First-principles data

At the DFT-r2SCAN level, a (101̄2) slab of BaAgAs (#194) shows a surface energy σ of 0.64 J m⁻².
At the DFT-r2SCAN level, a (112) slab of Fe₃NiAl₄ (#123) shows a surface energy σ of 1.93 J m⁻².
According to DFT-r2SCAN, a (0001) slab of LaScCu₄ (#191) has a surface energy σ of 1.23 J m⁻².
At the DFT-PBEsol level, the (101) surface of Zr4VN4 (I4/m) (7.6 Å film) shows a surface energy σ of 2.46 J m⁻².